At the PET-OMAD-S (machine-learned potential) level, CsSbSeTe in R3m shows a unit cell volume (hexagonal axes, Z = 3) of 418.4 Å³.
According to r2SCAN meta-GGA, LaTiO2S in P4/mmm has a unit cell volume of 75.86 Å³, a number of formula units Z of 1 and a volume per atom of 15.17 Å³.
At the r2SCAN meta-GGA level, Rb2Ag3Au2 in R-3m shows a unit cell volume (hexagonal axes) of 602.7 Å³ and a number of atoms in the cell of 21.
According to DFT (PBEsol), D022 titanium trialuminide in I4/mmm has a unit cell volume of 124.6 Å³ and a number of atoms in the cell of 8.